First-principles data

A missing Hf atom in half-Heusler HfCoSb was studied in r²SCAN with HSE06 band edges, where its (-1/-2) thermodynamic transition level above the valence band edge equals 1.11 eV, its (-1/-2) thermodynamic transition level below the conduction band edge equals 0.36 eV, its (-2/-3) thermodynamic transition level above the valence band edge equals 1.14 eV, its (-2/-3) thermodynamic transition level below the conduction band edge equals 0.34 eV, its (-3/-4) thermodynamic transition level above the valence band edge equals 1.28 eV and its (-3/-4) thermodynamic transition level below the conduction band edge equals 0.19 eV.
Within r²SCAN, Mn2FeRu (P4mm, No. 99) is found to have a Js of 0.71 T and a spin polarisation at the Fermi level of -53 %.
Ti3NbAl3 (P6_3/m, No. 176) was studied in r²SCAN, where its bare intraband plasma frequency ħω_p equals 1.99 eV, its smallest principal value of unscreened ħω_p equals 1.87 eV, its lowest-energy plasmon equals 16.93 eV, its total solar absorptance of an opaque surface equals 43 %, its visible light transmittance of a 10 nm film equals 20 % and its hyperbolic bandwidth equals 0.00 eV.
Within r²SCAN, a (011)-oriented ScNiRu surface (Imma, No. 74) (terminated by Sc over Ru and, on the other side, terminated by Ni2Ru over Sc) is found to have an average surface formation energy of 2.31 J/m² and a mean tensile surface stress averaged over in-plane directions of 1.9 N/m.
Within r²SCAN+rVV10, C11H11BrS3Si (P-1, No. 2) is found to have an effective mass of holes in a direction inclined at 19° to [11−1] of 7.6 m₀, an effective mass of holes in a direction inclined at 8° to [101] of 9.9 m₀ and an effective mass of holes in a direction inclined at 17° to [1−1−1] of 30 m₀.
the MgPd (110)/Gd2Sn2O7 (110) interface was studied in r²SCAN+rVV10 (remark: this method failed a lab check: work of separation), where its W_sep equals 1.35 J/m².
AgAsO2 (C2, No. 5) (calculated at 300 K) was studied in r²SCAN, where its wavenumber below which vibrational modes carry 50% of the heat current equals 31 cm⁻¹ and its wavenumber below which vibrational modes carry 90% of the heat current equals 463 cm⁻¹.
ScSbS3 (P21/m) was studied in r²SCAN+rVV10, where its average on-site force constant of Sc equals 126 N/m, its average on-site force constant of Sb equals 133 N/m and its average on-site force constant of S equals 102 N/m.
SrGeSi4 (P-3m1, No. 164) was studied in r²SCAN, where its volume equals 22.3 Å³ per atom.
Within HSE06, sigma-Ta2Al is found to have a volume of 16.9 Å³ per atom.
Within HSE06 + spin-orbit coupling, n-type carriers in Ba2TiS4 (Pnma, No. 62) is found to have a Seebeck coefficient at 600 K and a carrier concentration of 1e+18 cm⁻³ of -563 μV/K, a Seebeck coefficient at 600 K and a carrier concentration of 1e+19 cm⁻³ of -366 μV/K, a Seebeck coefficient at 600 K and a carrier concentration of 1e+20 cm⁻³ of -186 μV/K and a Seebeck coefficient at 600 K and a carrier concentration of 1e+21 cm⁻³ of -80 μV/K.
GdPuO4 (I4_1/amd, No. 141) was studied in r²SCAN+U, where its net magnetic moment μ equals 1.67 μB per atom.